[r2SCAN meta-GGA] VMnRu4Si2 (R-3m) (remark: metallic, and in good metals electrons carry most of the heat): Pugh's ratio B/G = 2.07, longitudinal acoustic velocity = 6.86 km/s, transverse sound velocity = 3.72 km/s, average sound speed v_avg = 4.15 km/s, Θ_D = 527 K, minimum lattice thermal conductivity = 1.5 W/(m K)
[r2SCAN+U shifted to the HSE06 gap] Fe15O16 (P1, No. 1): calculated absorption onset relative to the band gap = 0.26 eV, photon energy at which the direct absorption coefficient reaches 10 μm⁻¹ = 2.01 eV, α_dir(589 nm) = 9.2 per μm, ideal solar cell efficiency for a 0.5 μm thick absorber with direct absorption only = 24.9 %
[r2SCAN meta-GGA] GaNi4Pt (Imma, No. 74): J_s = 0.38 T, spin polarization of the density of states at the Fermi level = -62 %
[HSE06 hybrid DFT] Ag2SSe2Sn (Cmc21, No. 36), Va_Sn: double donor level (+1/+2) above E_v = 0.15 eV, double donor level (+1/+2) below E_c = 0.67 eV, donor level (0/+1) above E_v = 0.18 eV, donor level (0/+1) below E_c = 0.63 eV, acceptor level (-1/0) above E_v = 0.38 eV, acceptor level (-1/0) below E_c = 0.44 eV
[r2SCAN meta-GGA] 1111-type AsCaFFe, at T = 300 K: wavenumber below which modes carry 50% of the heat in a polycrystal with 100 nm grains = 99 1/cm, wavenumber below which modes carry 90% of the heat in a polycrystal with 100 nm grains = 251 1/cm
[a dielectric-dependent hybrid+SOC] β-Ga1.25Al0.75O3/β-Ga2O3, (001) orientation, at the in-plane lattice constant of β-Al1.25In0.5Ga0.25O3: conduction band offset ΔE_c (positive if lower in β-Ga1.25Al0.75O3) = -0.617 eV, calculated energy gap of β-Ga1.25Al0.75O3 = 5.61 eV, calculated energy gap of β-Ga2O3 = 4.97 eV
[r2SCAN meta-GGA] Rh2ZrIn (I4/mmm): B_0 = 183 GPa
[rVV10] GeSeTe (Pmm2), sheet, 5 layers: energy of cleavage = 0.49 J/m2
[DFT (PBEsol)] HfZrIr2Co2In2 (P-4m2), -1.6% biaxial strain in the (001) plane (remark: doubtful): strain energy E_s = 5.324 meV per atom
[r2SCAN+rVV10] monolayer GaTe on Sb(01-12): work of separation without relaxation = 0.280 J/m2, interface distance d = 3.59 Å, WF of the contact = 4.30 eV, vacuum level (VL) shift due to the added sheet = -0.0617 eV
[r2SCAN+rVV10] As4Cd4Si (P-421c, No. 114), temperature: 300: lattice contribution to the thermal conductivity at room temperature, maximized over direction (Boltzmann equation, r2SCAN functional) = 0.60 W/(m K), isotopically pure average lattice thermal conductivity at room temperature (r2SCAN, BTE) = 0.57 W/(m K), 4-phonon to total scattering rate ratio for heat-carrying modes (phonon BTE, r2SCAN, 300 K) = 14.0 %, Λ_50 at room temperature (phonon BTE, r2SCAN) = 4.3 nm, κ_lat along the a axis at room temperature from the phonon Boltzmann equation in r2SCAN = 0.60 W/(m K), r2SCAN lattice thermal conductivity κ_L in the b direction at room temperature from the phonon Boltzmann equation = 0.60 W/(m K)
[r2SCAN meta-GGA] Al2TiV (P4/mmm, No. 123): calculated energy gap = 0.00 eV
[r2SCAN meta-GGA] TaNb2W8 (C2/m): elastic constant C11 = 475 GPa, elastic constant C12 = 179 GPa, elastic constant C13 = 186 GPa, elastic constant C22 = 481 GPa, elastic constant C23 = 182 GPa, elastic constant C33 = 470 GPa
[r2SCAN meta-GGA] ScIn2NpO8 (Cmmm): average Sc Bader charge = 2.13 e, average In Bader charge = 2.01 e, average Np Bader charge = 2.95 e, average O Bader charge = -1.14 e
[HSE06 hybrid DFT] CCdZr3 (Pm-3m, No. 221): average volume per atom = 18.9 Å³/atom
[r2SCAN meta-GGA] Pt5TaZn4 (P4/mmm, No. 123): reflectance at 450 nm = 54 %, reflectance at 550 nm = 61 %, reflectance at 633 nm = 62 %, reflectance at 650 nm = 62 %
[r2SCAN+SOC] AgCuSnTe4Zn (I-4, No. 82) (remark: The undoped crystal's own electrons and holes change the coefficient by 10 μV/K or more up to 10²⁰ per cm³ at 300 K, up to 10²⁰ at 600 K and up to 10²⁰ at 900 K, and the second set's often at heavier doping and lower temperature too. Those values, of which some even have their sign reversed, hang on the overlap, and on giving electrons and holes the same relaxation time. r2SCAN can close a real gap. HSE06 gives these bands a gap of 0.24 eV): intrinsic a-axis thermopower at room temperature = -24 μV/K, intrinsic a-axis thermopower at 600 K = -39 μV/K, intrinsic a-axis thermopower at 900 K = -41 μV/K, intrinsic c-axis thermopower at room temperature = 1 μV/K, intrinsic c-axis thermopower at 600 K = 11 μV/K, intrinsic c-axis thermopower at 900 K = 36 μV/K
[r2SCAN meta-GGA] GaPd2Sc4Zn (R-3m, No. 166): elastic constant C11 = 163 GPa, elastic constant C12 = 76.1 GPa, elastic constant C13 = 66.8 GPa, elastic constant C33 = 170 GPa, elastic constant C44 = 35.6 GPa, elastic constant C14 = -12.8 GPa
[r2SCAN meta-GGA] PtRhZnZr (I-4m2, No. 119): elastic constant C11 = 239 GPa, elastic constant C12 = 165 GPa, elastic constant C13 = 162 GPa, elastic constant C33 = 274 GPa, elastic constant C44 = 86.3 GPa, elastic constant C66 = 122 GPa
[r2SCAN meta-GGA] AlCNbTi (P-3m1, No. 164): imaginary dielectric function ε_2 (interband only) at 3 eV = 15, imaginary dielectric function ε_2 (interband only) at 5 eV = 14
[r2SCAN meta-GGA] CNb6P2 (P21/c, No. 14): formation energy per atom = -0.74 eV/atom
[r2SCAN+rVV10 shifted to the HSE06 gap] HgMgTe2 (P3m1, No. 156): n(E ⊥ c) at 589 nm = 4.08, RI at 589 nm (along c) = 4.91
[HSE06 hybrid DFT] AgScSe2 (R-3m, No. 166): calculated energy gap = 1.95 eV
[r2SCAN+rVV10] MnNiTe4 (P2/m, No. 10): magnetic moment at the Ni site = 0.23 μB, magnetic moment at the Mn site = 3.64 μB